DFT results

Ba2Si3O8 (dibarium trisilicate) (P21/c) (evaluated at temperature T = 300 K) was studied in r²SCAN, where its lattice thermal conductivity (a) equals 1.3 W/(m K), its lattice thermal conductivity (b) equals 2.2 W/(m K) and its lattice thermal conductivity (c) equals 1.3 W/(m K). β-Na2CuP2O7 (evaluated at temperature T = 300 K) was studied in r²SCAN, where its lattice thermal conductivity equals 1.7 W/(m K), its isotopically pure lattice thermal conductivity equals 1.7 W/(m K), its lattice thermal conductivity in 100 nm grains equals 1.5 W/(m K), its lattice thermal diffusivity equals 0.77 mm²/s, its isochoric heat capacity equals 2.23 MJ/(m³ K) and its heat capacity weighted anharmonic linewidth percent of frequency equals 4.0. Within r2SCAN+rVV10, KTbS2 (R-3m) (evaluated at temperature T = 300 K) is found to have a lattice thermal conductivity (a) of 6.2 W/(m K), a lattice thermal conductivity (b) of 6.2 W/(m K) and a lattice thermal conductivity (c) of 3.0 W/(m K). Within r²SCAN, Li2CuW2O8 (P-1) (evaluated at temperature T = 300 K) is found to have a lattice thermal conductivity of 4.8 W/(m K), an isotopically pure lattice thermal conductivity of 4.8 W/(m K), a lattice thermal conductivity in 100 nm grains of 3.5 W/(m K), a lattice thermal diffusivity of 1.7 mm²/s, an isochoric heat capacity of 2.86 MJ/(m³ K) and a heat capacity weighted anharmonic linewidth percent of frequency of 2.4. Within r²SCAN, La3Gd5O12 (I212121) (evaluated at temperature T = 600 K) is found to have a lattice thermal conductivity of 3.5 W/(m K), an isotopically pure lattice thermal conductivity of 3.5 W/(m K), a lattice thermal conductivity in 100 nm grains of 2.5 W/(m K), a lattice thermal diffusivity of 1.5 mm²/s, an isochoric heat capacity of 2.37 MJ/(m³ K) and a heat capacity weighted anharmonic linewidth percent of frequency of 4.6. Na3GaB4O9 (P21/m) (evaluated at temperature T = 600 K) was studied in r²SCAN, where its lattice thermal conductivity (a) equals 1.3 W/(m K), its lattice thermal conductivity (b) equals 2.0 W/(m K) and its lattice thermal conductivity (c) equals 2.0 W/(m K). EuMoO4 (I41/a) (at 600 K) was studied in r²SCAN, where its lattice thermal conductivity (a) equals 1.9 W/(m K), its lattice thermal conductivity (b) equals 1.9 W/(m K) and its lattice thermal conductivity (c) equals 1.8 W/(m K). Within r²SCAN, CaGeWO6 (P-31c) (evaluated at temperature T = 300 K) is found to have a lattice thermal conductivity (a) of 6.1 W/(m K), a lattice thermal conductivity (b) of 6.1 W/(m K) and a lattice thermal conductivity (c) of 3.0 W/(m K). GaMoF6 (R-3) (evaluated at temperature T = 600 K) was studied in r2SCAN+U, where its lattice thermal conductivity (a) equals 4.3 W/(m K), its lattice thermal conductivity (b) equals 4.3 W/(m K) and its lattice thermal conductivity (c) equals 6.1 W/(m K). PbIn2S4 (Pnma) (at 300 K) was studied in r²SCAN, where its lattice thermal conductivity (a) equals 0.59 W/(m K), its lattice thermal conductivity (b) equals 1.1 W/(m K) and its lattice thermal conductivity (c) equals 0.64 W/(m K). Within r2SCAN+rVV10, Cd2Ge2As3P (C2) (evaluated at temperature T = 300 K) is found to have a lattice thermal conductivity of 7.1 W/(m K), an isotopically pure lattice thermal conductivity of 7.2 W/(m K), a lattice thermal conductivity in 100 nm grains of 2.9 W/(m K), a lattice thermal diffusivity of 4.5 mm²/s, an isochoric heat capacity of 1.59 MJ/(m³ K) and a heat capacity weighted anharmonic linewidth percent of frequency of 1.2. Within r²SCAN, CaZnGeO4 (Cmcm) (evaluated at temperature T = 600 K) is found to have a lattice thermal conductivity (a) of 4.4 W/(m K), a lattice thermal conductivity (b) of 3.8 W/(m K) and a lattice thermal conductivity (c) of 8.6 W/(m K). Within r²SCAN, MgGa2GeO6 (C2/c) (at 300 K) is found to have a lattice thermal conductivity of 3.4 W/(m K), an isotopically pure lattice thermal conductivity of 3.4 W/(m K), a lattice thermal conductivity in 100 nm grains of 2.5 W/(m K), a lattice thermal diffusivity of 1.3 mm²/s, an isochoric heat capacity of 2.59 MJ/(m³ K) and a heat capacity weighted anharmonic linewidth percent of frequency of 4.8. ordered In0.125Ga0.875As (F-43m) (evaluated at temperature T = 600 K) was studied in r²SCAN, where its lattice thermal conductivity equals 11 W/(m K), its isotopically pure lattice thermal conductivity equals 11 W/(m K), its lattice thermal conductivity in 100 nm grains equals 5.9 W/(m K), its lattice thermal diffusivity equals 6.4 mm²/s, its isochoric heat capacity equals 1.74 MJ/(m³ K) and its heat capacity weighted anharmonic linewidth percent of frequency equals 1.3. AgPd2S3 (P-3m1) (evaluated at temperature T = 300 K) was studied in r²SCAN, where its lattice thermal conductivity equals 1.7 W/(m K), its isotopically pure lattice thermal conductivity equals 1.7 W/(m K), its lattice thermal conductivity in 100 nm grains equals 1.4 W/(m K), its lattice thermal diffusivity equals 0.83 mm²/s, its isochoric heat capacity equals 2.05 MJ/(m³ K) and its heat capacity weighted anharmonic linewidth percent of frequency equals 2.2. Within r²SCAN, Cs2SnAs2O6 (P-3m1) (evaluated at temperature T = 300 K) is found to have a lattice thermal conductivity (a) of 3.2 W/(m K), a lattice thermal conductivity (b) of 3.2 W/(m K) and a lattice thermal conductivity (c) of 0.62 W/(m K). Within r²SCAN, BiAl2S4 (P4/nnc) (evaluated at temperature T = 300 K) is found to have a lattice thermal conductivity of 5.4 W/(m K), an isotopically pure lattice thermal conductivity of 5.5 W/(m K), a lattice thermal conductivity in 100 nm grains of 3.1 W/(m K), a lattice thermal diffusivity of 3.7 mm²/s, an isochoric heat capacity of 1.45 MJ/(m³ K) and a heat capacity weighted anharmonic linewidth percent of frequency of 1.5. Within r²SCAN, AgGaAl4S8 (P-42m) (at 600 K) is found to have a lattice thermal conductivity of 1.7 W/(m K), an isotopically pure lattice thermal conductivity of 1.7 W/(m K), a lattice thermal conductivity in 100 nm grains of 1.5 W/(m K), a lattice thermal diffusivity of 0.92 mm²/s, an isochoric heat capacity of 1.83 MJ/(m³ K) and a heat capacity weighted anharmonic linewidth percent of frequency of 3.9. Within r²SCAN, GdWO4Cl (C2/m) (evaluated at temperature T = 300 K) is found to have a lattice thermal conductivity (a) of 1.6 W/(m K), a lattice thermal conductivity (b) of 1.6 W/(m K) and a lattice thermal conductivity (c) of 1.8 W/(m K). Within r²SCAN, AcOCl (actinium oxychloride) (P4/nmm) (evaluated at temperature T = 300 K) is found to have a lattice thermal conductivity (a) of 7.2 W/(m K), a lattice thermal conductivity (b) of 7.2 W/(m K) and a lattice thermal conductivity (c) of 2.2 W/(m K). Ca2MgSb2 (Cmc21) (evaluated at temperature T = 300 K) was studied in r2SCAN+rVV10, where its lattice thermal conductivity equals 1.9 W/(m K), its isotopically pure lattice thermal conductivity equals 1.9 W/(m K), its lattice thermal conductivity in 100 nm grains equals 1.3 W/(m K), its lattice thermal diffusivity equals 1.4 mm²/s, its isochoric heat capacity equals 1.33 MJ/(m³ K) and its heat capacity weighted anharmonic linewidth percent of frequency equals 2.4. Cu2FeSnS4 (P-42m) (at 300 K) was studied in r²SCAN, where its lattice thermal conductivity equals 9.3 W/(m K), its isotopically pure lattice thermal conductivity equals 9.5 W/(m K), its lattice thermal conductivity in 100 nm grains equals 4.0 W/(m K), its lattice thermal diffusivity equals 4.9 mm²/s, its isochoric heat capacity equals 1.92 MJ/(m³ K) and its heat capacity weighted anharmonic linewidth percent of frequency equals 2.2. Ag2P2O7 (C2/c) (at 600 K) was studied in r²SCAN, where its lattice thermal conductivity equals 1.4 W/(m K), its isotopically pure lattice thermal conductivity equals 1.4 W/(m K), its lattice thermal conductivity in 100 nm grains equals 1.3 W/(m K), its lattice thermal diffusivity equals 0.53 mm²/s, its isochoric heat capacity equals 2.69 MJ/(m³ K) and its heat capacity weighted anharmonic linewidth percent of frequency equals 6.7. Within r²SCAN, La6FeGe2S14 (P3) (evaluated at temperature T = 300 K) is found to have a lattice thermal conductivity (a) of 0.63 W/(m K), a lattice thermal conductivity (b) of 0.63 W/(m K) and a lattice thermal conductivity (c) of 0.91 W/(m K).